Computed values

orthorhombic NiYbSi₂ (space group Cmcm) / r2SCAN meta-GGA (remark: metallic, and in good metals electrons carry most of the heat) / electronic contribution to the thermal conductivity at room temperature (Wiedemann–Franz law): 34 W/m·K / B/G: 1.78 / longitudinal sound velocity: 5.21 km s⁻¹ / transverse sound velocity: 2.95 km s⁻¹ / Debye-averaged speed of sound: 3.28 km s⁻¹ / T_D: 388 K / minimum lattice thermal conductivity: 0.97 W/m·K
tetragonal GaZrSc₂C (space group P4/mmm) / r2SCAN meta-GGA (remark: metallic, and in good metals electrons carry most of the heat) / electronic thermal conductivity at room temperature from the Wiedemann–Franz law (PBEsol): 24 W/m·K / B/G: 1.24 / longitudinal sound velocity: 7.12 km s⁻¹ / transverse sound velocity: 4.44 km s⁻¹ / Debye-averaged speed of sound: 4.89 km s⁻¹ / T_D: 557 K / minimum lattice thermal conductivity: 1.3 W/m·K
tetragonal Sn₄AuPt (space group P4/mmm) / r2SCAN meta-GGA (remark: metallic, and in good metals electrons carry most of the heat) / electronic contribution to the thermal conductivity at room temperature (Wiedemann–Franz law): 34 W/m·K / B/G: 7.50 / longitudinal sound velocity: 3.20 km s⁻¹ / transverse sound velocity: 1.08 km s⁻¹ / Debye-averaged speed of sound: 1.22 km s⁻¹ / T_D: 126 K / minimum lattice thermal conductivity: 0.36 W/m·K
orthorhombic AlAuMoTi (space group Pmmm) / r2SCAN meta-GGA (remark: metallic, and in good metals electrons carry most of the heat) / electronic contribution to the thermal conductivity at room temperature (Wiedemann–Franz law): 28 W/m·K / B/G: 2.42 / longitudinal sound velocity: 5.32 km s⁻¹ / transverse sound velocity: 2.75 km s⁻¹ / Debye-averaged speed of sound: 3.07 km s⁻¹ / T_D: 367 K / minimum lattice thermal conductivity: 0.96 W/m·K
tetragonal InPt₅Ge (space group P4/mmm) / r2SCAN meta-GGA (remark: metallic, and in good metals electrons carry most of the heat) / electronic contribution to the thermal conductivity at room temperature (Wiedemann–Franz law): 45 W/m·K / B/G: 3.02 / longitudinal sound velocity: 4.25 km s⁻¹ / transverse sound velocity: 2.04 km s⁻¹ / Debye-averaged speed of sound: 2.29 km s⁻¹ / T_D: 269 K / minimum lattice thermal conductivity: 0.72 W/m·K
NiCu3 (space group I4/mmm) / r2SCAN meta-GGA (remark: metallic, and in good metals electrons carry most of the heat) / electronic contribution to the thermal conductivity at room temperature (Wiedemann–Franz law): 310 W/m·K / B/G: 2.81 / longitudinal sound velocity: 5.34 km s⁻¹ / transverse sound velocity: 2.62 km s⁻¹ / Debye-averaged speed of sound: 2.95 km s⁻¹ / T_D: 393 K / minimum lattice thermal conductivity: 1.2 W/m·K
Nb2SiC (space group P63/mmc) / r2SCAN meta-GGA (remark: metallic, and in good metals electrons carry most of the heat) / electronic contribution to the thermal conductivity at room temperature (Wiedemann–Franz law): 39 W/m·K / B/G: 1.84 / longitudinal sound velocity: 7.44 km s⁻¹ / transverse sound velocity: 4.17 km s⁻¹ / Debye-averaged speed of sound: 4.65 km s⁻¹ / T_D: 575 K / minimum lattice thermal conductivity: 1.5 W/m·K
cubic Ti₈CN₇ (space group Fm3̄m), at 300 K / r2SCAN meta-GGA (remark: metallic, and in good metals electrons carry most of the heat; the lattice part leaves out scattering by electrons, so may be too high) / electronic contribution to the thermal conductivity at room temperature (Wiedemann–Franz law): 35 W/m·K / phononic part of the thermal conductivity: 45 W/m·K / isotope-pure lattice thermal conductivity (LTC): 49 W/m·K / lattice thermal conductivity κ_L for 100 nm grains: 17 W/m·K / thermal diffusivity α (lattice only): 14 mm²/s / C_V per unit volume: 3.15 MJ/(m³ K) / anharmonic linewidth/frequency (heat-capacity-weighted, %): 1.0
orthorhombic InPd₂ (space group Pnma), at 300 K / r2SCAN meta-GGA (remark: metallic, and in good metals electrons carry most of the heat; the lattice part leaves out scattering by electrons, so may be too high) / electronic contribution to the thermal conductivity at room temperature (Wiedemann–Franz law): 68 W/m·K / phononic part of the thermal conductivity for heat flow along the crystallographic a axis: 1.8 W/m·K / b-axis lattice thermal conductivity: 1.8 W/m·K / lattice thermal conductivity κ_l in the c direction: 2.2 W/m·K
tetragonal Zn₂Rh₄TiMg (space group P4/mmm) / r2SCAN meta-GGA (remark: metallic, and in good metals electrons carry most of the heat) / electronic contribution to the thermal conductivity at room temperature (Wiedemann–Franz law): 80 W/m·K / B/G: 2.23 / longitudinal sound velocity: 5.62 km s⁻¹ / transverse sound velocity: 2.97 km s⁻¹ / Debye-averaged speed of sound: 3.32 km s⁻¹ / T_D: 412 K / minimum lattice thermal conductivity: 1.1 W/m·K
YMg2 (space group Fd-3m) / r2SCAN meta-GGA (remark: metallic, and in good metals electrons carry most of the heat) / electronic contribution to the thermal conductivity at room temperature (Wiedemann–Franz law): 20 W/m·K / B/G: 1.82 / longitudinal sound velocity: 5.13 km s⁻¹ / transverse sound velocity: 2.89 km s⁻¹ / Debye-averaged speed of sound: 3.21 km s⁻¹ / T_D: 322 K / minimum lattice thermal conductivity: 0.69 W/m·K
HfTi5N6 (space group C2/m) / r2SCAN meta-GGA (remark: metallic, and in good metals electrons carry most of the heat) / electronic contribution to the thermal conductivity at room temperature (Wiedemann–Franz law): 32 W/m·K / B/G: 1.55 / longitudinal sound velocity: 8.72 km s⁻¹ / transverse sound velocity: 5.14 km s⁻¹ / Debye-averaged speed of sound: 5.70 km s⁻¹ / T_D: 790 K / minimum lattice thermal conductivity: 2.3 W/m·K